We ran DFT-r2SCAN on EuHCl in P4/nmm and found that its magnetization M is 2.33 Bohr magnetons per atom. We ran DFT-PBEsol on Mn3Al2C in P4132 and found that its magnetization M is 0.80 Bohr magnetons per atom. When a dilute Nb solute in kotulskite (PdTe) in P63/mmc is calculated with DFT-r2SCAN (remark: it replaces Pd), the ΔH_sol at saturation is 1.41 eV, the solute misfit volume is 6.9 Å³ per solute atom and the μ_solute is 1.0 μB. When Sr2C2I in #2 is calculated with r²SCAN+rVV10, the optical reflectivity R at 450 nm is 9 %, the optical reflectivity R at 550 nm is 11 %, the optical reflectivity R at 633 nm is 22 % and the optical reflectivity R at 650 nm is 23 %. We ran DFT-r2SCAN on Na2BeGeO4 in #14 and found that its 11 component of the elastic stiffness tensor in Voigt notation is 183 GPa, its 12 component of the elastic stiffness tensor in Voigt notation is 64.5 GPa, its 13 component of the elastic stiffness tensor in Voigt notation is 69.2 GPa, its 22 component of the elastic stiffness tensor in Voigt notation is 122 GPa, its 23 component of the elastic stiffness tensor in Voigt notation is 40.9 GPa and its 33 component of the elastic stiffness tensor in Voigt notation is 130 GPa. When La2Ir5Ge4 in Fmmm is calculated with DFT-r2SCAN, the mean imaginary part of the interband dielectric function from 800 to 2500 nm is 26. When Pd5InSi in #123 is calculated with DFT-r2SCAN, the mass density is 10.23 g/cm^3, the decomposition energy (negative if stable) is -18 meV atom⁻¹, the cohesion energy is 4.55 eV atom⁻¹ and the DOS(EF) is 0.27 per eV per atom. We ran WC on PbSiGe2 in Amm2 (+1.6% uniaxial strain along [100], other dimensions held) and found that its N(E) within ~0.2 eV of EF is 0.083 states/eV per atom. We ran r²SCAN+rVV10 on MgGeN2(100) [Pna2_1]/MgAl2C2(10-11) [P-3m1] and found that its W_sep is 1.79 J/m², its d_min (film–substrate) is 1.90 Å and its interface dipole Δ is 1.15 eV. We ran DFT-r2SCAN on CeBiOSe2 in #129 and found that its unsigned quadrupole coupling constant (QCC) of O is 0.090 MHz and its highest pure quadrupole resonance frequency of oxygen is 0.024 MHz. When Sb2S3 in #14 is calculated with DFT-HSE06, the computed band gap Eg is 2.22 eV. In the lab, Sb2S3 (orthorhombic) shows a band gap of 1.7 eV (0 K, approximate). When Tl2Ga2AlAs5 in #119 is calculated with DFT-HSE06 (remark: doubtful: the gap is so narrow that the bands may be inverted), the electron effective mass is 0.02 mₑ. When Fe6Be3Ga2Si5 in #123 is calculated with DFT-PBEsol, the K0 is 200 GPa. We ran r²SCAN+U on Ca3Mn2Ge3O12 in I41/a (at 600 K) and found that its median phonon MFP for thermal transport is 15 nm, its thermal-conductivity-weighted median phonon group velocity is 3.6 km/s and its median lifetime of the phonons responsible for heat conduction is 3.7 ps. We ran r²SCAN + SOC on mobile holes (h⁺) in orthorhombic Sc2W3O12 (remark: The holes are so heavy that they may hop rather than move in bands, which the calculation assumes) and found that its thermoelectric power (TEP) at 600 K with doping of 1e+18 per cubic centimetre is 794 uV/K, its thermoelectric power (TEP) at 600 K with doping of 1e+19 per cubic centimetre is 595 uV/K, its thermoelectric power (TEP) at 600 K with doping of 1e+20 per cubic centimetre is 397 uV/K and its thermoelectric power (TEP) at 600 K with doping of 1e+21 per cubic centimetre is 203 uV/K. When MgTe in #225 is calculated with HSEsol, the formation enthalpy is -0.99 eV atom⁻¹. Experimentally, MgTe (phase not stated) has a formation enthalpy of -209.3 kJ/mol (298.15 K).